r2SCAN meta-GGA run on alpha-quartz silicon(IV) oxide (SiO2), 4.5 GPa finished: lowest ω_opt(Γ) (< 0 if imaginary) = 146.8 cm^-1, mean coefficient of linear thermal expansion at T = 300 K = 6.627 10⁻⁶/K, basal-plane linear expansion coefficient α_⊥ at 300 K = 7.962 10⁻⁶/K, linear thermal expansion coefficient parallel to the c axis at 300 K = 3.959 10⁻⁶/K, Grüneisen coefficient at a temperature of 300 K = 0.583, heat capacity at 300 K under constant pressure = 43.38 J/(mol K); vs lab value: SiO2 (low quartz (α), P3121) at ambient pressure: heat capacity = 44.39 J/(mol K) (298 K); SiO2 (quartz, P3121) at ambient pressure: linear thermal expansion coefficient = 13.2 10⁻⁶/K (polycrystal, 293 to 573 K), linear thermal expansion coefficient = 14 10⁻⁶/K (in the basal plane, 273 to 373 K); SiO2 (α, P3121) at ambient pressure: Grüneisen parameter = 0.7 (high-temperature limit, thermal expansion data); SiO2 (α-quartz, P3121) at ambient pressure: linear thermal expansion coefficient = 7.97 10⁻⁶/K (single crystal, along c)
self-consistent phonons (a learned potential corrected by r2SCAN+U, on DFT's structure as the potential relaxed it when warm) run on AgNbWO6 (space group F-43m), temperature: 600 finished: lowest static phonon frequency in the supercell at 600 K (SCPH, potential corrected to r2SCAN+U) = 11 cm^-1, static frequency of the softest cell-doubling phonon at 600 K (SCPH, r2SCAN+U-corrected potential) = 11 cm^-1, lowest zone-center optical mode's static frequency at 600 K from SCPH with an MLIP corrected to r2SCAN+U = 26 cm^-1, SCPH anharmonicity parameter σ at T = 600 K with an r2SCAN+U-corrected interatomic potential = 0.62, lattice vibrational free energy F_ph(600 K) within SCPH (MLFF corrected to r2SCAN+U) = -82.6 meV atom⁻¹, vibrational entropy S_vib at 600 K from SCPH with an r2SCAN+U-corrected potential = 343.8 J/(mol K)
PBEsol+DMFT run on Ni2Se3 (space group R-3) finished: γ = 9.195 mJ/(mol K²)
r2SCAN meta-GGA run on tetragonal Nb₂₁S₈ (space group I4/m) finished: isochoric heat capacity C_V at T = 50 K = 133 J/(mol K), isochoric heat capacity C_V at T = 100 K = 377 J/(mol K), isochoric heat capacity C_V at T = 200 K = 589 J/(mol K), isochoric heat capacity C_V at T = 298 K = 655 J/(mol K), isochoric heat capacity C_V at T = 600 K = 705 J/(mol K), isochoric heat capacity C_V at T = 1000 K = 716 J/(mol K)